When YNi4ZnSn2 in R-3m is calculated with DFT-r2SCAN, the electrons per atom (filled shells, Y 4d) is 2.2, the band centre from the Fermi level (filled shells, Y 4d) is -2.15 eV, the electrons per atom (filled shells, Ni 3d) is 9.0, the band centre from the Fermi level (filled shells, Ni 3d) is -1.84 eV, the electrons per atom (filled shells, Zn 3d) is 10 and the band centre from the Fermi level (filled shells, Zn 3d) is -7.54 eV.

When Sr2Cu4GeP3 in P-4m2 is calculated with DFT-r2SCAN, the electrons per atom (filled shells, Cu 3d) is 9.7, the band centre from the Fermi level (filled shells, Cu 3d) is -3.26 eV, the electrons per atom (filled shells, Ge 4s) is 1.7, the band centre from the Fermi level (filled shells, Ge 4s) is -8.25 eV, the electrons per atom (filled shells, Ge 4p) is 3.1 and the band centre from the Fermi level (filled shells, Ge 4p) is -3.39 eV.

We ran DFT-r2SCAN on La2ON in P-3m1 and found that its electrons per atom (filled shells, N 2p) is 3.9 and its band centre from the Fermi level (filled shells, N 2p) is -2.94 eV.

When CmZnSbO in P4/nmm is calculated with DFT-r2SCAN, the electrons per atom (filled shells, Cm 6d) is 1.4, the band centre from the valence band top (filled shells, Cm 6d) is -4.83 eV, the electrons per atom (filled shells, Cm 5f) is 7.1, the band centre from the valence band top (filled shells, Cm 5f) is -3.48 eV, the electrons per atom (filled shells, Zn 3d) is 10 and the band centre from the valence band top (filled shells, Zn 3d) is -7.92 eV.

When Mg5In2Sn2 in C2/m is calculated with DFT-r2SCAN, the electrons per atom (filled shells, In 5s) is 1.5, the band centre from the Fermi level (filled shells, In 5s) is -5.37 eV, the electrons per atom (filled shells, In 5p) is 2.7, the band centre from the Fermi level (filled shells, In 5p) is -3.04 eV, the electrons per atom (filled shells, Sn 5s) is 1.7 and the band centre from the Fermi level (filled shells, Sn 5s) is -7.46 eV.

When bonshtedtite (sodium iron carbonophosphate) is calculated with r2SCAN+U, the electrons per atom (filled shells, Fe 3d) is 6.2, the band centre from the valence band top (filled shells, Fe 3d) is -3.17 eV, the electrons per atom (filled shells, C 2p) is 1.4, the band centre from the valence band top (filled shells, C 2p) is -7.39 eV, the electrons per atom (filled shells, P 3p) is 1.1 and the band centre from the valence band top (filled shells, P 3p) is -6.55 eV.

We ran r2SCAN+U on BiCo3O8 in P21 and found that its electrons per atom (filled shells, Bi 6s) is 1.2, its band centre from the valence band top (filled shells, Bi 6s) is -9.02 eV, its electrons per atom (filled shells, Bi 6p) is 1.0, its band centre from the valence band top (filled shells, Bi 6p) is -4.37 eV, its electrons per atom (filled shells, Co 3d) is 7.0 and its band centre from the valence band top (filled shells, Co 3d) is -3.07 eV.

When Na4Ti5O12 in C2/m is calculated with DFT-r2SCAN, the electrons per atom (filled shells, Ti 3d) is 2.0, the band centre from the valence band top (filled shells, Ti 3d) is -2.81 eV, the electrons per atom (filled shells, O 2p) is 4.9 and the band centre from the valence band top (filled shells, O 2p) is -1.96 eV.

We ran r2SCAN+rVV10 on zinc telluride in R-3m and found that its electrons per atom (filled shells, Zn 3d) is 10, its band centre from the valence band top (filled shells, Zn 3d) is -7.16 eV, its electrons per atom (filled shells, Te 5s) is 1.9, its band centre from the valence band top (filled shells, Te 5s) is -11.11 eV, its electrons per atom (filled shells, Te 5p) is 4.9 and its band centre from the valence band top (filled shells, Te 5p) is -2.49 eV.

We ran DFT-r2SCAN on Pd5In in Cmmm and found that its electrons per atom (filled shells, Pd 4d) is 9.3, its band centre from the Fermi level (filled shells, Pd 4d) is -2.48 eV, its electrons per atom (filled shells, In 5s) is 1.1, its band centre from the Fermi level (filled shells, In 5s) is -6.34 eV, its electrons per atom (filled shells, In 5p) is 1.9 and its band centre from the Fermi level (filled shells, In 5p) is -3.69 eV.

We ran DFT-r2SCAN on Ge7Si9 in P1 and found that its electrons per atom (filled shells, Ge 4s) is 1.3, its band centre from the valence band top (filled shells, Ge 4s) is -9.32 eV, its electrons per atom (filled shells, Ge 4p) is 2.8, its band centre from the valence band top (filled shells, Ge 4p) is -3.66 eV, its electrons per atom (filled shells, Si 3p) is 2.7 and its band centre from the valence band top (filled shells, Si 3p) is -3.85 eV.

We ran DFT-r2SCAN on CsBiTeO6 in P312 and found that its electrons per atom (filled shells, Te 5s) is 0.7, its band centre from the valence band top (filled shells, Te 5s) is -8.94 eV, its electrons per atom (filled shells, Te 5p) is 1.3, its band centre from the valence band top (filled shells, Te 5p) is -4.54 eV, its electrons per atom (filled shells, O 2p) is 5.0 and its band centre from the valence band top (filled shells, O 2p) is -1.73 eV.

When La3PtAg in P-1 is calculated with DFT-r2SCAN, the electrons per atom (filled shells, La 5d) is 2.2, the band centre from the Fermi level (filled shells, La 5d) is -1.71 eV, the electrons per atom (filled shells, La 4f) is 0.1, the band centre from the Fermi level (filled shells, La 4f) is -1.89 eV, the electrons per atom (filled shells, Pt 5d) is 8.8 and the band centre from the Fermi level (filled shells, Pt 5d) is -3.76 eV.

When Mo2Ir3B5 in Imm2 is calculated with DFT-r2SCAN, the electrons per atom (filled shells, Mo 4d) is 5.1, the band centre from the Fermi level (filled shells, Mo 4d) is -3.75 eV, the electrons per atom (filled shells, Ir 5d) is 7.8, the band centre from the Fermi level (filled shells, Ir 5d) is -4.03 eV, the electrons per atom (filled shells, B 2p) is 2.4 and the band centre from the Fermi level (filled shells, B 2p) is -5.20 eV.

We ran DFT-r2SCAN on La2Pd2Pt5Sb in P4/mbm and found that its electrons per atom (filled shells, Pt 5d) is 9.0, its band centre from the Fermi level (filled shells, Pt 5d) is -3.15 eV, its electrons per atom (filled shells, Sb 5s) is 1.6, its band centre from the Fermi level (filled shells, Sb 5s) is -10.01 eV, its electrons per atom (filled shells, Sb 5p) is 3.4 and its band centre from the Fermi level (filled shells, Sb 5p) is -4.01 eV.

When SrLaCrO4 in I4mm is calculated with r2SCAN+U, the electrons per atom (filled shells, La 5d) is 1.2, the band centre from the valence band top (filled shells, La 5d) is -3.34 eV, the electrons per atom (filled shells, La 4f) is 0.2, the band centre from the valence band top (filled shells, La 4f) is -2.52 eV, the electrons per atom (filled shells, Cr 3d) is 4.1 and the band centre from the valence band top (filled shells, Cr 3d) is -2.39 eV.

When Sc5Ga2Te in I4/mcm is calculated with DFT-r2SCAN, the electrons per atom (filled shells, Sc 3d) is 1.9, the band centre from the Fermi level (filled shells, Sc 3d) is -1.44 eV, the electrons per atom (filled shells, Ga 4s) is 1.2, the band centre from the Fermi level (filled shells, Ga 4s) is -6.48 eV, the electrons per atom (filled shells, Ga 4p) is 2.8 and the band centre from the Fermi level (filled shells, Ga 4p) is -1.97 eV.

When ordered Hf0.5Ti0.5Fe in P4/mmm is calculated with DFT-r2SCAN, the electrons per atom (filled shells, Hf 5d) is 3.2, the band centre from the Fermi level (filled shells, Hf 5d) is -2.85 eV, the electrons per atom (filled shells, Ti 3d) is 2.9, the band centre from the Fermi level (filled shells, Ti 3d) is -2.41 eV, the electrons per atom (filled shells, Fe 3d) is 7.0 and the band centre from the Fermi level (filled shells, Fe 3d) is -2.02 eV.

When C16H8Cl3Cu2N4S4Se4 in P-1 is calculated with r2SCAN+rVV10, the electrons per atom (filled shells, H 1s) is 0.6, the band centre from the Fermi level (filled shells, H 1s) is -7.68 eV, the electrons per atom (filled shells, Se 4p) is 3.7, the band centre from the Fermi level (filled shells, Se 4p) is -4.64 eV, the electrons per atom (filled shells, S 3p) is 3.7 and the band centre from the Fermi level (filled shells, S 3p) is -5.27 eV.

When TaNb4W3 in Pmna is calculated with DFT-r2SCAN, the electrons per atom (filled shells, Ta 5d) is 4.0, the band centre from the Fermi level (filled shells, Ta 5d) is -1.88 eV, the electrons per atom (filled shells, Nb 4d) is 4.3, the band centre from the Fermi level (filled shells, Nb 4d) is -1.90 eV, the electrons per atom (filled shells, W 5d) is 4.9 and the band centre from the Fermi level (filled shells, W 5d) is -2.07 eV.

We ran DFT-r2SCAN on Hf4CoGa3 in Pmm2 and found that its electrons per atom (filled shells, Ga 4p) is 2.5 and its band centre from the Fermi level (filled shells, Ga 4p) is -2.74 eV.

We ran DFT-r2SCAN on HfTi2PtN in P4/mmm and found that its electrons per atom (filled shells, Hf 5d) is 2.9, its band centre from the Fermi level (filled shells, Hf 5d) is -3.00 eV, its electrons per atom (filled shells, Ti 3d) is 2.7, its band centre from the Fermi level (filled shells, Ti 3d) is -2.23 eV, its electrons per atom (filled shells, Pt 5d) is 8.9 and its band centre from the Fermi level (filled shells, Pt 5d) is -3.72 eV.

We ran DFT-r2SCAN on Li3Mg2NpS6 in C2/m and found that its electrons per atom (filled shells, Np 6d) is 2.7, its electrons per atom (filled shells, Np 5f) is 3.9, its band centre from the valence band top (filled shells, Np 5f) is -1.01 eV, its electrons per atom (filled shells, S 3p) is 4.9 and its band centre from the valence band top (filled shells, S 3p) is -2.08 eV.

We ran DFT-r2SCAN on CaIr2O6 in P-31m and found that its electrons per atom (filled shells, Ir 5d) is 6.4, its band centre from the valence band top (filled shells, Ir 5d) is -4.19 eV, its electrons per atom (filled shells, O 2p) is 4.9 and its band centre from the valence band top (filled shells, O 2p) is -4.11 eV.

When RuIrPdPt in P4mm is calculated with DFT-r2SCAN, the electrons per atom (filled shells, Ru 4d) is 7.1, the band centre from the Fermi level (filled shells, Ru 4d) is -3.42 eV, the electrons per atom (filled shells, Ir 5d) is 7.8, the band centre from the Fermi level (filled shells, Ir 5d) is -3.74 eV, the electrons per atom (filled shells, Pd 4d) is 9.2 and the band centre from the Fermi level (filled shells, Pd 4d) is -3.05 eV.

We ran DFT-r2SCAN on AuGeTe in Pca21 and found that its electrons per atom (filled shells, Au 5d) is 9.5, its band centre from the Fermi level (filled shells, Au 5d) is -5.26 eV, its electrons per atom (filled shells, Ge 4s) is 1.7, its band centre from the Fermi level (filled shells, Ge 4s) is -8.19 eV, its electrons per atom (filled shells, Ge 4p) is 2.5 and its band centre from the Fermi level (filled shells, Ge 4p) is -3.66 eV.

We ran r2SCAN+rVV10 on NiTeSe2 in P21 and found that its electrons per atom (filled shells, Ni 3d) is 8.8, its band centre from the valence band top (filled shells, Ni 3d) is -1.61 eV, its electrons per atom (filled shells, Te 5s) is 1.9, its band centre from the valence band top (filled shells, Te 5s) is -11.75 eV, its electrons per atom (filled shells, Te 5p) is 3.6 and its band centre from the valence band top (filled shells, Te 5p) is -4.05 eV.

We ran DFT-r2SCAN on La3IrZn3 in C2/m and found that its electrons per atom (filled shells, La 5d) is 2.5, its band centre from the Fermi level (filled shells, La 5d) is -1.80 eV, its electrons per atom (filled shells, La 4f) is 0.2, its band centre from the Fermi level (filled shells, La 4f) is -1.45 eV, its electrons per atom (filled shells, Ir 5d) is 8.2 and its band centre from the Fermi level (filled shells, Ir 5d) is -2.56 eV.

We ran DFT-r2SCAN on Nb2CrPt9 in P4/mmm and found that its electrons per atom (filled shells, Nb 4d) is 4.0, its band centre from the Fermi level (filled shells, Nb 4d) is -4.15 eV, its electrons per atom (filled shells, Cr 3d) is 4.9, its band centre from the Fermi level (filled shells, Cr 3d) is -1.67 eV, its electrons per atom (filled shells, Pt 5d) is 8.9 and its band centre from the Fermi level (filled shells, Pt 5d) is -3.99 eV.

We ran r2SCAN+U on In2AlMoO6 in R3 and found that its electrons per atom (filled shells, Mo 4d) is 4.1, its band centre from the valence band top (filled shells, Mo 4d) is -2.54 eV, its electrons per atom (filled shells, O 2p) is 5.0 and its band centre from the valence band top (filled shells, O 2p) is -3.62 eV.

When Mn2(TeO3)Br2 in P21/m is calculated with r2SCAN+U+rVV10, the electrons per atom (filled shells, Te 5p) is 1.9, the band centre from the valence band top (filled shells, Te 5p) is -5.01 eV, the electrons per atom (filled shells, Br 4p) is 5.6 and the band centre from the valence band top (filled shells, Br 4p) is -2.22 eV.

We ran DFT-r2SCAN on Ba2Au6Si3 in P-62m and found that its electrons per atom (filled shells, Ba 5p) is 6.0, its band centre from the Fermi level (filled shells, Ba 5p) is -13.38 eV, its electrons per atom (filled shells, Au 5d) is 9.7, its band centre from the Fermi level (filled shells, Au 5d) is -4.79 eV, its electrons per atom (filled shells, Si 3p) is 3.3 and its band centre from the Fermi level (filled shells, Si 3p) is -3.26 eV.